Computed values

With r2SCAN+U, we obtain for CoFe3(PO4)4 in Pm a magnetic moment per atom of 0.0 Bohr magnetons per atom.
Calculations on Y2TiRh4Ge3 in P-4m2 with r2SCAN yield a principal EFG component Vzz at the Y site of 2.82 ×10²¹ V/m², an Y-site field-gradient asymmetry parameter of 0.40, a principal EFG component Vzz at the Ti site of 1.52 ×10²¹ V/m², a Ti-site field-gradient asymmetry parameter of 0.00, a size of the Ti NMR quadrupolar coupling CQ of 9.10 MHz and a highest nuclear quadrupole resonance frequency of titanium of 1.95 MHz.
Calculations on Ti4InN in Cmcm with r2SCAN yield a N 2p electron count per atom (filled states) of 4.2 and a nitrogen 2p band centre (filled states only, Fermi level at zero) of -5.29 eV.
Calculations on MgGaAlTe3Se in P1 with r2SCAN+rVV10 yield an upper limit of the phonon spectrum of 357 cm-1, a frequency of the highest longitudinal optical (LO) mode at the Γ point of 356 cm-1, a centroid of the phonon DOS of 161 cm-1, a θD (from mean phonon frequency) of 310 K, a largest phonon band gap of 42 cm-1 and a zero-point energy of 30.0 meV/atom.
Calculations on ScRhIr2B in P4/mmm with r2SCAN yield an E_f of -0.8 eV/atom.
With LDA, we obtain for Rh2Ir in Immm a DOS near EF (about ±0.2 eV) of 1.117 states/eV per atom and an average Fermi velocity of 4.901 10⁵ m/s.
With r2SCAN, we obtain for Cu3Si in Pm-3m (no spin) a volume per atom of 12 Å³ per atom.
Calculations on Sr2ScWO6 in P21/c with r2SCAN+U yield a principal EFG component Vzz at the Sr site of -3.97 ×10²¹ V/m², a Sr-site field-gradient asymmetry parameter of 0.72, a size of the Sr NMR quadrupolar coupling CQ of 29.3 MHz, a highest nuclear quadrupole resonance frequency of strontium of 4.67 MHz, a principal EFG component Vzz at the Sc site of 2.75 ×10²¹ V/m² and a Sc-site field-gradient asymmetry parameter of 0.41.
With HSE06, we obtain for Ti4CN2O in P2/m (remark: doubtful: it includes the strain energy of another functional's geometry) an E_f of -1.9 eV/atom.
Calculations on the Ir_Pt defect in PtSi2 in Pnnm (on 1 of 8 sublattice sites) with r2SCAN+rVV10+SOC yield a substitution energy of 0.0 eV.
With r2SCAN, we obtain for BaZnAsF in P4/nmm a heat capacity per unit mass at 300 K of 0.327 J/(g K).
Calculations on a random alloy of Pb0.364Mg0.636S in Fm-3m with r2SCAN+rVV10 yield a ⟨dNN(Pb–S)⟩ of 2.90 Å and a ⟨dNN(Mg–S)⟩ of 2.69 Å.
With r2SCAN, we obtain for Mg2CdTe3 in Cmc21 a mass per unit volume of 4.39 g/cc, a decomposition energy (negative if stable) of 3 meV/atom and an E_coh of 2.78 eV/atom.
With PET-OMat-S (machine-learned potential), we obtain for Mg2PbSnS4 in P2/m a VRH shear modulus G of 32.68 GPa, a Young's modulus (Voigt–Reuss–Hill average) of 83.27 GPa, a Hill-averaged Poisson ratio of 0.274, an isotropic aggregate VP of 4.697 km s⁻¹, a polycrystalline shear wave velocity of 2.621 km s⁻¹ and a ΘD (elastic) of 310.4 K.
Calculations on GeHfO4 in C2221 with HSE06 yield a mass per unit volume of 3.468 g/cc, an average distance from each atom to its closest neighbor of 1.764 Å, an a-axis lattice constant of 8.451 Å, a b of 8.451 Å, a length of lattice vector c of 8.450 Å and a mean distance d_avg of the 4 nearest atoms from the Hf site of 1.928 Å.
With r2SCAN, we obtain for Pt3Ge in Cmcm a ρλ product along the least favorable axis of 22.0 ×10⁻¹⁶ Ω m².
With r2SCAN+rVV10, we obtain for rhombohedral Sb2Te3 (at 300 kelvin) a lattice heat conductivity of 1.6 W/m-K, a lattice thermal conductivity κ_pure of isotopically pure material of 1.6 W/m-K, a lattice thermal conductivity at a grain size of 100 nm of 1.2 W/m-K, a phononic thermal diffusivity of 1.3 mm²/s, a volumetric heat capacity at constant volume of 1.24 MJ/(m³ K) and a Cv-weighted anharmonic phonon linewidth as % of frequency of 3.3. Measurements on it find a thermal conductivity of 2.4 W/(m K) (tetradymite, 300 K).
With LDA, we obtain for Ag2InGaO4 in P-3m1 a theoretical Eg^dir of 1.151 eV.
With r2SCAN, we obtain for CrPd4 in I4/m a largest atom-resolved magnetic moment of 3.30 μ_B, a saturation magnetisation μ_0M_s of 0.00 T, a magnitude of the spin polarisation P at the Fermi energy of 0.00 % and an energetic preference for ferromagnetism over the lowest-lying alternative ordering of -86 meV per magnetic atom.
With r2SCAN+rVV10 with HSE06 band edges, we obtain for silicon(111) (Fd-3m) on a barium ditelluride (112) (I4/mcm) substrate a VBO (Si relative to BaTe2) of 0.315 eV and a CBO (Si relative to BaTe2) of 0.351 eV.
Calculations on MnGa4O8 in C2/m with r2SCAN (remark: the magnetic order is undecided) yield a largest atom-resolved magnetic moment of 2.50 μ_B, a saturation magnetisation μ_0M_s of 0.25 T and an energetic preference for ferromagnetism over the lowest-lying alternative ordering of 0.0 meV per magnetic atom.
With r2SCAN, we obtain for Tb2PtAl6Si4 in R-3m (remark: 4f levels left out) a theoretical band-gap energy of 0.0 eV.
Calculations on electrons as charge carriers in wurtzite BeTe with HSE06 with spin–orbit coupling yield a Seebeck coefficient (1e+18 cm⁻³ doping, 900 K) of -742 μV K⁻¹, a Seebeck coefficient (1e+19 cm⁻³ doping, 900 K) of -544 μV K⁻¹, a Seebeck coefficient (1e+20 cm⁻³ doping, 900 K) of -348 μV K⁻¹ and a Seebeck coefficient (1e+21 cm⁻³ doping, 900 K) of -167 μV K⁻¹.
Calculations on the Fe_Mo defect in 2H-MoS2 with r2SCAN+rVV10 with HSE06 band edges yield a zero-phonon energy for hole capture at a centre of charge -1 of 0.74 eV, a dFC (hole capture, initial charge state -1) of 0.05 eV, a luminescence band maximum for radiative capture of a hole by the defect with charge -1 of 0.69 eV and a photoluminescence linewidth at 300 K for recombination of a valence-band hole with the defect in charge state -1 of 0.12 eV.